Computed values

Task: estimate the DFT-PBEsol result for monoclinic Rb5Cl4I (C2/m).
Answer: formation energy from the elements -1.92 eV/atom

Task: estimate the r2SCAN+U result for triclinic Ni11Ge2O16 (P-1) (remark: the magnetic order is undecided).
Answer: net magnetization 0.41 μ_B/atom